Computed values

Compound & Symmetry & Functional & Remark & Result \\
\hline
Li$_{2}$Mg$_{2}$In & R$\bar{3}$m & r2SCAN meta-GGA & - & volume of the unit cell (hexagonal axes) 305.2 Å³; number of atoms in the cell 15 \\
Zn2Ga3F13 & R-3m & DFT (PBE) & - & volume of the unit cell (hexagonal axes, 54 atoms) 1283 Å³; volume per atom 23.76 Å³ \\
Li$_{4}$In & R$\bar{3}$m & r2SCAN meta-GGA & - & volume of the unit cell (hexagonal axes) 277.3 Å³; number of formula units Z 3 \\
hafnium diarsenide (HfAs$_{2}$) & Pnma & OFR2 & - & volume of the unit cell (Z = 4) 221.2 Å³ \\
CaSn$_{3}$O$_{4}$ & P$\bar{6}$2c & DFT (PBEsol) & - & volume of the unit cell (Z = 2) 267.8 Å³ \\
CoNiCuAl$_{3}$ & P4mm & DFT (PBEsol) & - & volume of the unit cell (Z = 1) 71.73 Å³ \\
Fe$_{4}$Co$_{4}$Si$_{3}$ & I$\bar{4}$m2 & r2SCAN meta-GGA & - & volume of the unit cell 250.8 Å³; number of formula units Z 2; volume per atom 11.40 Å³ \\
CaTiAsI & Pmm2 & PET-OMat-S (machine-learned potential) & doubtful: it relaxed to a cell whose proportions differ from the given one's by over 8% & volume of the unit cell (4 atoms) 135.2 Å³ \\
AgIn & Pm$\bar{3}$m & r2SCAN meta-GGA & - & volume of the unit cell 41.36 Å³; number of formula units Z 1; volume per atom 20.68 Å³ \\
ZrNi$_{4}$Cd & F$\bar{4}$3m & r2SCAN meta-GGA & - & volume of the unit cell (24 atoms) 319.0 Å³ \\
Ba$_{6}$Ge$_{2}$ON & Fm$\bar{3}$m & r2SCAN+rVV10 & - & volume of the unit cell (40 atoms) 1248 Å³ \\
Mo$_{2}$B$_{2}$O$_{9}$ & P2$_{1}$/c & r2SCAN meta-GGA & - & volume of the unit cell (26 atoms) 330.7 Å³; volume per atom 12.72 Å³ \\
MgHg6S7 & R3m & r2SCAN meta-GGA & - & volume of the unit cell (hexagonal axes) 1077 Å³; number of atoms in the cell 42 \\
α-PbO2-type SnO2 & Pbcn & DFT (PBE) & - & volume of the unit cell (Z = 4) 148.5 Å³ \\
MgZr$_{3}$P & Pm$\bar{3}$m & HSE06 hybrid DFT & - & volume of the unit cell (5 atoms) 116.8 Å³ \\
In2GaAlN4 & Fmm2 & GFN1-xTB (tight binding) & - & volume of the unit cell 945.2 Å³; number of formula units Z 8 \\